| crystal | symmetry | theory | result |
|---|---|---|---|
| HfZr$_3$W$_4$N$_4$ | I4mm | MACE-MPA-0 (machine-learned potential) | lowest zone-center optical phonon frequency (negative if imaginary) 97.49 cm-1 |
| YScPtAg | P4mm | r²SCAN | mean Bader effective charge Q$_B$ of Y 1.66 e; mean Bader effective charge Q$_B$ of Sc 1.62 e; mean Bader effective charge Q$_B$ of Pt -1.96 e; mean Bader effective charge Q$_B$ of Ag -1.33 e |